RhAl3 (Pm-3m) by PET-OMat-S (machine-learned potential) → volume of the conventional unit cell 58.05 Å³, number of atoms in the cell 4
NdGaO3 (Pnma) by B3LYP → unit cell volume 238.6 Å³, number of atoms in the cell 20, volume per atom 11.93 Å³
hawleyite (CdS) by PET-OMat-S (machine-learned potential) → volume of the conventional unit cell (Z = 4) 209.2 Å³
L21 Ni<sub>2</sub>ZrSn by rVV10 → volume of the unit cell (Z = 4) 256.2 Å³
NbSnS<sub>4</sub> (P-3m1, #164) by optB88-vdW → cell volume (6 atoms) 129.8 Å³
GaSi<sub>3</sub>C<sub>3</sub>N (Pm, #6) by rev-vdW-DF2 → volume of the conventional unit cell (8 atoms) 85.53 Å³
LaNiGa3 (I-4m2) by DFT-PBEsol → volume of the conventional unit cell (Z = 2) 181.2 Å³, volume per atom 18.12 Å³
BaSrZr<sub>2</sub>O<sub>6</sub> (P4/mmm, #123) by DFT-PBEsol → unit-cell volume 143.4 Å³, number of formula units Z 1, volume per atom 14.34 Å³
SrSnSSe (P4/mmm, #123) by PET-MAD-S 1.6 (machine-learned potential) → unit cell volume 110.9 Å³, number of atoms in the cell 4
cuprite-type Au<sub>2</sub>O by DFT-r2SCAN → volume of the unit cell 105.9 Å³, number of atoms in the cell 6, volume per atom 17.65 Å³
YZrTaV (Pmm2, #25) by DFT-PBEsol → volume of the unit cell (Z = 1) 80.53 Å³
MgReH<sub>8</sub> (C2/m, #12) by DFT-PBEsol → unit cell volume 339.6 Å³, number of atoms in the cell 40, volume per atom 8.490 Å³
FeCo<sub>3</sub>PtNi<sub>3</sub> (P-4m2, #115) by DFT-PBEsol → volume of the unit cell (Z = 1) 89.06 Å³
antiperovskite Cr<sub>3</sub>GaN by SevenNet-0 (machine-learned potential) → unit-cell volume (Z = 1) 56.04 Å³
Na2PbSn (P63/mmc) by DFT-PBEsol → unit cell volume 241.0 Å³, number of atoms in the cell 8
ZnPtO<sub>2</sub> (P4<sub>1</sub>2<sub>1</sub>2, #92) by DFT-r2SCAN → unit-cell volume 195.7 Å³, number of formula units Z 4
CsLaS2 (R-3m) by DFT-r2SCAN → cell volume V (hexagonal axes, 12 atoms) 394.5 Å³
LiAu<sub>2</sub>Bi (Cmcm, #63) by DFT-r2SCAN → unit cell volume 319.4 Å³, number of formula units Z 4
NbI3Br (C2/m) by r2SCAN+rVV10 → unit-cell volume 685.3 Å³, number of formula units Z 4
SrAuIn (P-1, #2) by AM05 → volume of the conventional unit cell (6 atoms) 155.8 Å³
Cd<sub>3</sub>ZnTe<sub>4</sub> (Amm2, #38) by DFT-r2SCAN → unit-cell volume 536.1 Å³, number of formula units Z 2
RbLiPuBr<sub>5</sub> (C2/c, #15) by r2SCAN+rVV10 → volume of the unit cell (32 atoms) 1122 Å³, volume per atom 35.05 Å³
ScKH<sub>2</sub>F<sub>2</sub> (R3m, #160) by vdW-DF-cx → volume of the unit cell (hexagonal axes) 245.9 Å³, number of formula units Z 3
AlB<sub>3</sub>N<sub>4</sub> (Cm, #8) by DFT-PBEsol → volume of the unit cell 112.1 Å³, number of atoms in the cell 16